Computed values

SrRh2Ga2B (P4/mmm)
functional: r2SCAN
σ$_{abs}$/V for a small spherical nanoparticle in water at λ = 400–700 nm: 17 μm²/μm³
σ$_{abs}$/V for a small spherical nanoparticle in water at λ = 700–1350 nm: 6.8 μm²/μm³

C6H3N2SBr (P-1)
functional: r2SCAN+rVV10
elastic constant C$_{44}$: 8.0 GPa
elastic constant C$_{55}$: 4.8 GPa
elastic constant C$_{66}$: 6.4 GPa
elastic constant C$_{14}$: -1.0 GPa
elastic constant C$_{15}$: 1.1 GPa
elastic constant C$_{16}$: -1.3 GPa

C$_7$H$_8$CdN$_4$O$_5$S (P2$_1$)
functional: r2SCAN+rVV10
N 2p orbital occupancy per atom: 3.5
nitrogen 2p band centre (filled states only, valence band top at zero): -4.34 eV
H 1s orbital occupancy per atom: 0.6
hydrogen 1s band centre (filled states only, valence band top at zero): -6.16 eV
S 3p orbital occupancy per atom: 1.2
sulfur 3p band centre (filled states only, valence band top at zero): -5.75 eV

Zr$_2$Ni$_3$Pt$_3$ (Pmmm)
functional: r2SCAN
σ$_{abs}$/V for a small spherical nanoparticle in water at λ = 400–700 nm: 7.2 μm²/μm³
σ$_{abs}$/V for a small spherical nanoparticle in water at λ = 700–1350 nm: 1.7 μm²/μm³